crystal & space group & case & theory & remark & result & lab value \\
\hline
MnCo2Tl3 & P4/mmm & - & DFT-r2SCAN & - & net magnetization 1.13 Bohr magnetons per atom & - \\
LiInWF$_{6}$ & C2/c & - & r2SCAN+U & - & net magnetization 0.22 Bohr magnetons per atom & - \\
Sc$_{3}$C$_{2}$Br & P6$_{3}$/mmc & - & DFT-r2SCAN & - & density-of-states mass of conduction electrons 1.6 m_e; effective density of states for electrons at T = 300 K 5.2e+19 per cm³; gap to the next-higher conduction band 0.00 eV; effective hole mass 1.2 m_e; density-of-states mass m$_{d}$* for holes 3.8 m_e; hole effective density of states (Nv) at 300 K 1.9e+20 per cm³ & - \\
ScSnMoO6 & P42nm & at 300 K & r2SCAN+U & - & lattice component of thermal conductivity (κ$_{l}$) 13 W/mK; phonon thermal conductivity of the isotopically pure crystal 14 W/mK; phonon thermal conductivity for a grain size of 100 nm 8.0 W/mK; phonon thermal diffusivity 5.1 mm²/s; constant-volume heat capacity 2.64 MJ/(m³ K); heat-capacity-weighted anharmonic linewidth (% of frequency) 1.6 & - \\
La6Si2Sb & Immm & - & DFT-r2SCAN & - & J$_{s}$ 0.10 T; spin polarization of the density of states at the Fermi level 26 % & - \\
RbAgTc$_{2}$O$_{8}$ & C2/m & - & DFT-r2SCAN & - & E$_{hull}$ 30 meV atom⁻¹; energy of cohesion 4.75 eV atom⁻¹; density 4.26 g/cc & - \\
elpasolite (dipotassium sodium hexafluoroaluminate) & - & - & DFT-r2SCAN & - & potassium 3p occupation number per atom 6.0; centroid of the occupied K 3p PDOS (E$_{VBM}$ = 0) -9.42 eV; aluminum 3p occupation number per atom 0.5; centroid of the occupied Al 3p PDOS (E$_{VBM}$ = 0) -2.68 eV; fluorine 2p occupation number per atom 5.8; centroid of the occupied F 2p PDOS (E$_{VBM}$ = 0) -1.32 eV & - \\
orthorhombic MnAgK2Br5 & Cmc21 & - & r2SCAN+U+rVV10 & - & EFG V$_{zz}$ (Ag) 4.32 ×10²¹ V/m²; silver electric field gradient (EFG) asymmetry parameter 0.60; EFG V$_{zz}$ (Mn) -1.47 ×10²¹ V/m²; manganese electric field gradient (EFG) asymmetry parameter 0.54; abs(C$_{Q}$) for Mn 11.7 MHz; highest-frequency Mn NQR line 3.34 MHz & - \\
W$_{2}$SeS$_{3}$ & P$\bar{6}$m2 & - & r2SCAN+rVV10 and r2SCAN & - & average longitudinal optical (LO) phonon energy 34 meV & - \\
Rb$_{3}$KF$_{6}$ & C2/m & - & r2SCAN shifted to the HSE06 gap & - & refractive index at 589 nm in a direction 56° from the a axis 1.35; principal index of refraction at λ = 589 nm with vibration direction 15° from c 1.36; refractive index at 589 nm for light polarized along b 1.64 & - \\
TiPdCuGa & F$\bar{4}$3m & - & HSE12s & - & bulk modulus B 158 GPa & - \\
LaFeTh$_{2}$N$_{5}$ & I4/mcm & - & DFT-HSE06 & - & calculated band-gap energy 0.37 eV & - \\
ScIrSb & F$\bar{4}$3m & - & DFT-r2SCAN & - & ΔE$_{f}$ -0.97 eV atom⁻¹ & - \\
La$_{4}$Ti$_{3}$O$_{12}$ & R$\bar{3}$ & - & DFT-r2SCAN & - & in-plane (ab) electron effective mass 2.4 m_e; electron effective mass along the c axis 26 m_e & - \\
bismuth oxysulfide & C2/c & - & DFT-r2SCAN & without LO-TO splitting & maximum zone-center phonon frequency (no LO-TO splitting) 501 cm⁻¹ & - \\
Zr$_{4}$Rh$_{2}$N & Fd$\bar{3}$m & - & DFT-r2SCAN & has imaginary modes & most negative phonon frequency -27 cm⁻¹; highest phonon frequency ω$_{max}$ 478 cm⁻¹ & - \\
indium monotelluride & R$\bar{3}$m & p-type conduction & HSE06+SOC & - & thermoelectric power (TEP) at 900 K with doping of 1e+18 per cubic centimetre 443 μV/K; thermoelectric power (TEP) at 900 K with doping of 1e+19 per cubic centimetre 315 μV/K; thermoelectric power (TEP) at 900 K with doping of 1e+20 per cubic centimetre 143 μV/K & - \\
monoclinic gallium oxide & - & Ga-site Ir (IrGa), Wyckoff 4i, at 0.34 0 0.19 in direct coordinates & DFT-HSE06 & - & ZPL energy for hole capture by the 0 charge state 2.22 eV; E$_{rel}$ (h⁺ capture at q = 0) 0.73 eV; ⟨ħω⟩ (h⁺ capture, initial q = 0) 79 meV; lower-bound Huang-Rhys factor for capture of a hole by the defect with charge 0 9.3; classical energy barrier for hole capture by multiphonon emission at charge 0 0.76 eV; PL peak position for radiative hole capture by the 0 charge state 1.49 eV & - \\
Mo$_{2}$CoPt$_{8}$ & C2/m & - & DFT-r2SCAN & - & N_4d(E$_{F}$) of Mo in states/(eV·Mo atom) 1.15; N_3d(E$_{F}$) of Co in states/(eV·Co atom) 0.69; N_5d(E$_{F}$) of Pt in states/(eV·Pt atom) 0.68 & - \\
bismuth chloride & P$\bar{3}$1m & - & r2SCAN+rVV10 & - & ΔE$_{f}$ -1.20 eV atom⁻¹ & BiCl3 (phase not stated): formation enthalpy -379.1 kJ/mol (298 K) \\
C12H15BrN2O2 & P21/m & - & r2SCAN+rVV10 & - & E$_{hull}$ 329 meV atom⁻¹; energy of cohesion 4.58 eV atom⁻¹; density 1.80 g/cc & - \\
MgCdO$_{2}$ & I$\bar{4}$2d & - & DFT-r2SCAN & - & cell volume per atom 13.9 A^3/atom & - \\
Ni$_{2}$Fe$_{3}$W(PO$_{4}$)$_{6}$ & R3 & - & r2SCAN+U shifted to the HSE06 gap & - & ordinary-ray index of refraction at a wavelength of 589 nm 1.97; real part of the refractive index for E ∥ c at 589 nm 2.10 & - \\
barium zincate (10$\bar{1}$0) covered by niobium phosphide (101) & - & - & r2SCAN+rVV10 & this method failed a lab check: work of separation & separation work 2.03 J m⁻² & - \\